BiGeRuO7 in P2_1 by r2SCAN+rVV10 → density 5.96 g/cm³, energy above competing phases 132 meV/atom, cohesive energy 4.52 eV/atom
amorphous Zr50Pb25Ti25 oxide by r2SCAN+rVV10 (remark: a learned potential made the glass) → density 5.87 g/cm³